CdCoPuO6 [P-31c, No. 163] by r²SCAN+U shifted to the HSE06 gap => refractive index perpendicular to the c axis at 589 nm 2.77, c-axis refractive index at 589 nm 2.44
RuAgF6 [P-31c, No. 163] by DFT-HSE06 => maximum site-projected spin moment 1.899 μ_B
Sr2Sn [Pnma, No. 62], N substitutional on Sn (N_Sn) by r²SCAN with HSE06 band edges => ZPL for capture of a valence-band hole (initial charge state 0) 0.34 eV, relaxation energy for hole capture in charge state 0 0.21 eV, average phonon energy for hole capture in charge state 0 24 meV, lower-bound Huang-Rhys factor for capture of a hole by the defect with charge 0 8.5, classical NMP hole-capture barrier (initial charge state 0) 0.02 eV
RbAuO2 [Cmcm, No. 63] by GW (G₀W₀@r²SCAN) => calculated bandgap energy 4.09 eV
Ta2Ni3Ga [P63/mmc, No. 194] by DFT-r2SCAN => average imaginary part of the interband relative permittivity (800–2500 nm) 49
ordered Ba0.75Sr0.25TiO3 [I4mm, No. 107] by DFT-r2SCAN => orientationally averaged clamped-ion permittivity 5.47
ScAgSn [P-62m] by r²SCAN+SOC (remark: The undoped crystal's own electrons and holes change the coefficient by 10 μV/K or more up to 10²¹ per cm³ at 300 K, up to 10²¹ at 600 K and up to 10²¹ at 900 K, and the second set's often at heavier doping and lower temperature too. Those values, of which some even have their sign reversed, hang on the overlap, and on giving electrons and holes the same relaxation time. r2SCAN can close a real gap. HSE06 gives these bands no gap) => a-axis electrical conductivity per relaxation time σ/τ of the undoped material at room temperature 34 ×10¹⁸ per Ω m s, a-axis electrical conductivity per relaxation time σ/τ of the undoped material at 600 K 34 ×10¹⁸ per Ω m s, a-axis electrical conductivity per relaxation time σ/τ of the undoped material at 900 K 36 ×10¹⁸ per Ω m s, c-axis electrical conductivity per relaxation time σ/τ of the undoped material at room temperature 76 ×10¹⁸ per Ω m s, c-axis electrical conductivity per relaxation time σ/τ of the undoped material at 600 K 79 ×10¹⁸ per Ω m s, c-axis electrical conductivity per relaxation time σ/τ of the undoped material at 900 K 85 ×10¹⁸ per Ω m s
a-Ta2O5-Ga2O3-Bi2O3 (26 mol% Ga2O3 and 22 mol% Bi2O3, balance Ta2O5) by r²SCAN+rVV10 (remark: a learned potential made the glass) => harmonic phonon specific heat at 100 K 0.139 kJ/(kg K), harmonic phonon specific heat at 150 K 0.197 kJ/(kg K), harmonic phonon specific heat at 200 K 0.241 kJ/(kg K), harmonic phonon specific heat at 250 K 0.274 kJ/(kg K), harmonic phonon specific heat at room temperature 0.299 kJ/(kg K), harmonic phonon specific heat at 400 K 0.332 kJ/(kg K)